Computed values

Calculations on O2Sc2Se (P-3m1) with DFT-r2SCAN yield a density of 4.66 g/cm³, an energy above competing phases of 11 meV/atom and a cohesive energy of 6.47 eV/atom. With DFT-PBE, we obtain for K2HfTe3 (potassium hafnium telluride) (Cmc21) a density of 4.30 g/cm³, an energy above competing phases of 20 meV/atom and a cohesive energy of 3.54 eV/atom.